First-principles data

Compound; Symmetry; Theory; Result
BaRhTeO6; P312; r2SCAN; "mean on site force constant (Ba) 82 N/m; mean on site force constant (Rh) 568 N/m; mean on site force constant (Te) 657 N/m; mean on site force constant (O) 220 N/m"
1T-VCl2; -; r2SCAN+U+rVV10; "mean on site force constant (V) 152 N/m; mean on site force constant (Cl) 96 N/m"
Rb5LiNiSi2O8; C2/c; r2SCAN+U; "mean on site force constant (Rb) 42 N/m; mean on site force constant (Li) 96 N/m; mean on site force constant (Ni) 337 N/m; mean on site force constant (Si) 729 N/m; mean on site force constant (O) 254 N/m"
Sr2BiVO6; Cmc21; r2SCAN; "mean on site force constant (Sr) 117 N/m; mean on site force constant (Bi) 241 N/m; mean on site force constant (V) 812 N/m; mean on site force constant (O) 196 N/m"
AgSc(SO4)2; C2/m; r2SCAN; "mean on site force constant (Ag) 45 N/m; mean on site force constant (Sc) 258 N/m; mean on site force constant (S) 1222 N/m; mean on site force constant (O) 364 N/m"
NaYP2O7; P2_1; r2SCAN; "mean on site force constant (Na) 40 N/m; mean on site force constant (Y) 246 N/m; mean on site force constant (P) 1037 N/m; mean on site force constant (O) 358 N/m"
lithium strontium tantalum oxide LiSr3TaO6; R-3c; r2SCAN; "mean on site force constant (Li) 33 N/m; mean on site force constant (Sr) 130 N/m; mean on site force constant (Ta) 507 N/m; mean on site force constant (O) 164 N/m"
GeS2; Ibam; r2SCAN+rVV10; "mean on site force constant (Ge) 276 N/m; mean on site force constant (S) 154 N/m"
praseodymium thorium sulfide Pr2ThS5; Pnma; r2SCAN; "mean on site force constant (Pr) 108 N/m; mean on site force constant (Th) 197 N/m; mean on site force constant (S) 103 N/m"
C6O3N6; P6_3/m; r2SCAN+rVV10; "mean on site force constant (C) 726 N/m; mean on site force constant (O) 444 N/m; mean on site force constant (N) 814 N/m"
MgF2; I41/amd; r2SCAN; "mean on site force constant (Mg) 204 N/m; mean on site force constant (F) 129 N/m"
francium ytterbium chloride FrYbCl3; Pm-3m; r2SCAN+rVV10; "mean on site force constant (Fr) 21 N/m; mean on site force constant (Yb) 107 N/m; mean on site force constant (Cl) 53 N/m"
strontium aluminum ruthenium oxide Sr4AlRuO8; Cmmm; r2SCAN; "mean on site force constant (Sr) 124 N/m; mean on site force constant (Al) 256 N/m; mean on site force constant (Ru) 621 N/m; mean on site force constant (O) 179 N/m"
magnesium nickel oxide Mg3NiO4; Cmmm; r2SCAN+U; "mean on site force constant (Mg) 191 N/m; mean on site force constant (Ni) 205 N/m; mean on site force constant (O) 197 N/m"
magnesium indium aluminum fluoride MgInAlF6; P312; r2SCAN; "mean on site force constant (Mg) 203 N/m; mean on site force constant (In) 24 N/m; mean on site force constant (Al) 391 N/m; mean on site force constant (F) 136 N/m"
LiFe2F6; P42nm; r2SCAN+U; "mean on site force constant (Li) 46 N/m; mean on site force constant (Fe) 261 N/m; mean on site force constant (F) 116 N/m"
Pd8In2Se; P4/mmm; r2SCAN; "mean on site force constant (Pd) 114 N/m; mean on site force constant (In) 115 N/m; mean on site force constant (Se) 130 N/m"
lanthanum nickel oxide La2Ni2O5; C2/c; r2SCAN+U; "mean on site force constant (La) 170 N/m; mean on site force constant (Ni) 288 N/m; mean on site force constant (O) 169 N/m"
Sr2Ga2SiO7; P2_1; r2SCAN; "mean on site force constant (Sr) 112 N/m; mean on site force constant (Ga) 391 N/m; mean on site force constant (Si) 738 N/m; mean on site force constant (O) 264 N/m"
ordered Ba0.25Ca0.75Se; P4/mmm; r2SCAN+rVV10; "mean on site force constant (Ba) 115 N/m; mean on site force constant (Ca) 61 N/m; mean on site force constant (Se) 75 N/m"
Mg2ZnBN3; P6_3/mmc; r2SCAN; "mean on site force constant (Mg) 168 N/m; mean on site force constant (Zn) 163 N/m; mean on site force constant (B) 594 N/m; mean on site force constant (N) 336 N/m"
intermetallic Hf2FeNiBi2; I-42d; r2SCAN; "mean on site force constant (Hf) 169 N/m; mean on site force constant (Fe) 184 N/m; mean on site force constant (Ni) 137 N/m; mean on site force constant (Bi) 186 N/m"
barium copper scandium sulfide BaCuScS3; Cmcm; r2SCAN; "mean on site force constant (Ba) 70 N/m; mean on site force constant (Cu) 74 N/m; mean on site force constant (Sc) 111 N/m; mean on site force constant (S) 113 N/m"
1T-TiS2; -; r2SCAN+rVV10; "mean on site force constant (Ti) 141 N/m; mean on site force constant (S) 134 N/m"
zinc titanium oxide Zn2Ti3O8; P4_332; r2SCAN; "mean on site force constant (Zn) 169 N/m; mean on site force constant (Ti) 352 N/m; mean on site force constant (O) 225 N/m"
ZnIrF6; R-3; r2SCAN; "mean on site force constant (Zn) 155 N/m; mean on site force constant (Ir) 790 N/m; mean on site force constant (F) 137 N/m"
2H delafossite CuGaO2; -; r2SCAN; "mean on site force constant (Cu) 168 N/m; mean on site force constant (Ga) 283 N/m; mean on site force constant (O) 253 N/m"
intermetallic Co8Ir; I4/mmm; r2SCAN; "mean on site force constant (Co) 151 N/m; mean on site force constant (Ir) 226 N/m"
cryolite-type Na3NiF6; -; r2SCAN+U; "mean on site force constant (Na) 58 N/m; mean on site force constant (Ni) 400 N/m; mean on site force constant (F) 107 N/m"
Ba2Cu(BO3)2; C2/m; r2SCAN; "mean on site force constant (Ba) 106 N/m; mean on site force constant (Cu) 230 N/m; mean on site force constant (B) 592 N/m; mean on site force constant (O) 288 N/m"
bismuth titanium oxide Bi2TiO5; Cmc2_1; r2SCAN; "mean on site force constant (Bi) 195 N/m; mean on site force constant (Ti) 543 N/m; mean on site force constant (O) 174 N/m"
Ba3In(BO3)3; R-3; r2SCAN; "mean on site force constant (Ba) 111 N/m; mean on site force constant (In) 259 N/m; mean on site force constant (B) 596 N/m; mean on site force constant (O) 285 N/m"